Simulation summary

formula & symmetry & system & method & remark & result \\
\hline
Co2ZrSi2 & Fmmm & - & PBEsol+DMFT & - & electronic specific heat coefficient 7.490 mJ/(mol K²) \\
Ca$_{6}$Ge$_{2}$ON & Fm$\bar{3}$m & - & DFT-r2SCAN & - & distance to the convex hull 0.0 meV per atom; cohesive energy E$_{c}$ 4.11 eV atom⁻¹; D(E$_{F}$) 0.48 per eV per atom; bare electronic specific heat coefficient γ 11.4 mJ/(mol K²); density 3.23 g/cm³ \\
RhPt$_{2}$AlGa & Cmmm & 1:1 superlattice & PBEsol+DMFT & - & electronic specific heat coefficient 2.490 mJ/(mol K²) \\
CaHfN$_{2}$ & R$\bar{3}$m & - & r2SCAN, harmonic & - & band-edge frequency ratio f$_{upper}$/f$_{lower}$ of the first phononic bandgap calculated with r2SCAN (1 if no gap exists) 1; DFT-r2SCAN zero point energy 61.9 meV per atom; S$_{vib}$(298 K, r2SCAN) 79.6 J/(mol K) \\
TiBiS$_{2}$ & P$\bar{6}$m2 & lattice fixed to that of TiBiSe$_{2}$ & PBEsol+DMFT & - & electronic specific heat coefficient 16.480 mJ/(mol K²) \\
ZnCo$_{3}$N & Pm$\bar{3}$m & - & PBEsol+DMFT & - & electronic specific heat coefficient 41.560 mJ/(mol K²) \\
Rh$_{2}$SnP & Pmmn & - & DFT-r2SCAN & - & distance to the convex hull 29 meV per atom; cohesive energy E$_{c}$ 5.05 eV atom⁻¹; D(E$_{F}$) 0.43 per eV per atom; bare electronic specific heat coefficient γ 4.04 mJ/(mol K²); density 9.00 g/cm³; formation energy with SOC -0.665 eV atom⁻¹ \\
amorphous Si:H (19 at.% H, 2.291 g/cm3) & - & - & r2SCAN+rVV10 & a learned potential made the glass & vibrational entropy at 300 K 2.15 k_B per atom; zero-point energy 87.6 meV per atom \\